First-principles data

| Compound | Space group | Theory | Result |
|---|---|---|---|
| La₂Ir₃PtSi₄ | P-4m2 | r²SCAN | imaginary part of the interband dielectric function at 3 eV 11; imaginary part of the interband dielectric function at 5 eV 9.1 |
| Rh₃Zn₈ | C2/m | r²SCAN | imaginary part of the interband dielectric function at 3 eV 11; imaginary part of the interband dielectric function at 5 eV 8.5 |
| Sc₃Ni₂Au | P4/mmm | r²SCAN | imaginary part of the interband dielectric function at 0.5 eV 28; imaginary part of the interband dielectric function at 0.75 eV 19; imaginary part of the interband dielectric function at 1 eV 10; imaginary part of the interband dielectric function at 1.25 eV 7.6; imaginary part of the interband dielectric function at 1.5 eV 5.5; imaginary part of the interband dielectric function at 2 eV 5.9 |
| Pd₅BiSe | P4/mmm | r²SCAN | imaginary part of the interband dielectric function at 0.5 eV 32; imaginary part of the interband dielectric function at 0.75 eV 26; imaginary part of the interband dielectric function at 1 eV 27; imaginary part of the interband dielectric function at 1.25 eV 30; imaginary part of the interband dielectric function at 1.5 eV 33; imaginary part of the interband dielectric function at 2 eV 21 |
| VFeIrAl | F-43m | r²SCAN | imaginary part of the interband dielectric function at 3 eV 21; imaginary part of the interband dielectric function at 5 eV 10 |
| CaCuZn₂ | R3m | r²SCAN | imaginary part of the interband dielectric function at 3 eV 3.2; imaginary part of the interband dielectric function at 5 eV 5.4 |
| PdPtBi4 | P21/c | r2SCAN+rVV10 | imaginary part of the interband dielectric function at 0.5 eV 77; imaginary part of the interband dielectric function at 0.75 eV 55; imaginary part of the interband dielectric function at 1 eV 62; imaginary part of the interband dielectric function at 1.25 eV 52; imaginary part of the interband dielectric function at 1.5 eV 41; imaginary part of the interband dielectric function at 2 eV 32 |
| Mg₂IrBi | P4/mmm | r²SCAN | imaginary part of the interband dielectric function at 0.5 eV 26; imaginary part of the interband dielectric function at 0.75 eV 22; imaginary part of the interband dielectric function at 1 eV 23; imaginary part of the interband dielectric function at 1.25 eV 18; imaginary part of the interband dielectric function at 1.5 eV 13; imaginary part of the interband dielectric function at 2 eV 14 |
| Y2Pd3GaSi4 | P-4m2 | r²SCAN | imaginary part of the interband dielectric function at 0.5 eV 53; imaginary part of the interband dielectric function at 0.75 eV 27; imaginary part of the interband dielectric function at 1 eV 19; imaginary part of the interband dielectric function at 1.25 eV 18; imaginary part of the interband dielectric function at 1.5 eV 16; imaginary part of the interband dielectric function at 2 eV 17 |
| Ba₂InGa₇ | P-4m2 | r²SCAN | imaginary part of the interband dielectric function at 0.5 eV 51; imaginary part of the interband dielectric function at 0.75 eV 35; imaginary part of the interband dielectric function at 1 eV 21; imaginary part of the interband dielectric function at 1.25 eV 25; imaginary part of the interband dielectric function at 1.5 eV 27; imaginary part of the interband dielectric function at 2 eV 26 |
| MgHf₂Cu₂ | P4/mbm | r²SCAN | imaginary part of the interband dielectric function at 3 eV 11; imaginary part of the interband dielectric function at 5 eV 6.2 |
| La2Rh3Si5 | Ibam | r²SCAN | imaginary part of the interband dielectric function at 3 eV 13; imaginary part of the interband dielectric function at 5 eV 10 |
| Ta2VMn | P4/mmm | r²SCAN | imaginary part of the interband dielectric function at 3 eV 21; imaginary part of the interband dielectric function at 5 eV 16 |
| LaAg2In2 | I4/mmm | r²SCAN | imaginary part of the interband dielectric function at 0.5 eV 35; imaginary part of the interband dielectric function at 0.75 eV 37; imaginary part of the interband dielectric function at 1 eV 33; imaginary part of the interband dielectric function at 1.25 eV 15; imaginary part of the interband dielectric function at 1.5 eV 19; imaginary part of the interband dielectric function at 2 eV 11 |
| Ti₂Ni₃Si₄ | Cmce | r²SCAN | imaginary part of the interband dielectric function at 3 eV 16; imaginary part of the interband dielectric function at 5 eV 11 |
| YAu₂ZnAl₂ | P-3m1 | r²SCAN | imaginary part of the interband dielectric function at 0.5 eV 43; imaginary part of the interband dielectric function at 0.75 eV 36; imaginary part of the interband dielectric function at 1 eV 24; imaginary part of the interband dielectric function at 1.25 eV 21; imaginary part of the interband dielectric function at 1.5 eV 27; imaginary part of the interband dielectric function at 2 eV 15 |
| Pt₃Ga₂S₂ | R-3m | r²SCAN | imaginary part of the interband dielectric function at 0.5 eV 89; imaginary part of the interband dielectric function at 0.75 eV 36; imaginary part of the interband dielectric function at 1 eV 19; imaginary part of the interband dielectric function at 1.25 eV 17; imaginary part of the interband dielectric function at 1.5 eV 19; imaginary part of the interband dielectric function at 2 eV 13 |
| LaPd₂As₂ | I4/mmm | r²SCAN | imaginary part of the interband dielectric function at 3 eV 9.5; imaginary part of the interband dielectric function at 5 eV 7.7 |
| LaCuIn₆ | P4/mmm | r²SCAN | imaginary part of the interband dielectric function at 3 eV 16; imaginary part of the interband dielectric function at 5 eV 4.3 |
| Rh₈GeSb₂ | Immm | r²SCAN | imaginary part of the interband dielectric function at 0.5 eV 44; imaginary part of the interband dielectric function at 0.75 eV 45; imaginary part of the interband dielectric function at 1 eV 54; imaginary part of the interband dielectric function at 1.25 eV 62; imaginary part of the interband dielectric function at 1.5 eV 51; imaginary part of the interband dielectric function at 2 eV 36 |
| Rh₆Ga₅Al | Immm | r²SCAN | imaginary part of the interband dielectric function at 3 eV 12; imaginary part of the interband dielectric function at 5 eV 4.9 |
| MgIrIn | Fddd | r²SCAN | imaginary part of the interband dielectric function at 0.5 eV 85; imaginary part of the interband dielectric function at 0.75 eV 35; imaginary part of the interband dielectric function at 1 eV 27; imaginary part of the interband dielectric function at 1.25 eV 19; imaginary part of the interband dielectric function at 1.5 eV 10; imaginary part of the interband dielectric function at 2 eV 8.8 |
| Ta2Pt9Ag | P4/mmm | r²SCAN | imaginary part of the interband dielectric function at 3 eV 23; imaginary part of the interband dielectric function at 5 eV 7.8 |
| Ti₂TaMo₂ | R-3m | r²SCAN | imaginary part of the interband dielectric function at 0.5 eV 123; imaginary part of the interband dielectric function at 0.75 eV 68; imaginary part of the interband dielectric function at 1 eV 42; imaginary part of the interband dielectric function at 1.25 eV 34; imaginary part of the interband dielectric function at 1.5 eV 31; imaginary part of the interband dielectric function at 2 eV 22 |